Calculated properties

CoPt3Al4 in R3 | r2SCAN meta-GGA | unit-cell volume (hexagonal axes, 24 atoms): 334.1 Å³ | volume per atom: 13.92 Å³
Rb2TeI6 in Fm-3m | HSE06 hybrid DFT | unit-cell volume: 1662 Å³ | number of formula units Z: 4
hexagonal CaSr2Ba3O6 in P-62m | rigid-ion Morse (force field) | unit-cell volume (12 atoms): 218.8 Å³ | volume per atom: 18.24 Å³
InGaZnO4 in R3m | GGA-PBE | unit-cell volume (hexagonal axes, 21 atoms): 255.8 Å³